Simulation summary

formula; space group; case; method; result
NaAlSi2C3; P63/mmc; -; r2SCAN+rVV10 with independent particles and HSE06's gap, at long wavelengths; "zero-frequency birefringence at the independent-particle level 0.108; zero-frequency IPA refractive index n(0) 2.49"
NaTlO2; R-3m, rhombohedral; -; r2SCAN; "density ρ 8.02 g/cc; decomposition energy ΔEd (compound minus competing phases) -151 meV per atom; energy of cohesion 3.42 eV atom⁻¹"
Sn4SSe2Te; Pmmm, orthorhombic; -; PET-OMat-S (machine-learned potential); cell volume per atom 28.3 Å3/atom
Mn4FeGe; I41/amd, tetragonal; double counting: fixed, kelvin: 600; PBEsol+DMFT at 600 K with a fixed double counting; spectral weight on magnetic ions normalised to the total at the poorer edge of the DMFT energy gap, assigned 0 if there is no gap or a broad band sets it 0.0 %
Sc2(CN2)3 (scandium carbodiimide); P63/mcm, hexagonal; -; r2SCAN, of the electrons alone, at long wavelengths; "index of refraction 2.047; double refraction 0.845"
OsIrB2; P-6m2; -; r2SCAN; "density ρ 15.99 g/cc; decomposition energy ΔEd (compound minus competing phases) 31 meV per atom; energy of cohesion 7.14 eV atom⁻¹; DOS at EF 0.31 per eV per atom"
CaCd2Fe(SO4)4; Pm, monoclinic; -; r2SCAN; "density ρ 4.00 g/cc; decomposition energy ΔEd (compound minus competing phases) 25 meV per atom; energy of cohesion 4.46 eV atom⁻¹"
antifluorite lithium telluride; -; under uniaxial strain of +2.4% in the [111] direction; GW (G0W0 from PBE); computed minimum direct energy gap 4.479 eV